DFT results

compound; space group; system; method; temperature above which the structure is dynamically stable by SCPH with a machine-learning potential corrected to r2SCAN [K]
LiAgTe; Pnma; temperature: 600; self-consistent phonons (a learned potential corrected by r²SCAN, on DFT's structure as the potential relaxed it when warm); 0.0
CaCd2Sb2; P-3m1; temperature: 600; self-consistent phonons (a learned potential corrected by r²SCAN, on DFT's structure as the potential relaxed it when warm); 0.0
cubic Tl2ICl; Fm-3m; temperature: 300; self-consistent phonons (a learned potential corrected by r²SCAN+rVV10, on DFT's structure as the potential relaxed it when warm); 0.0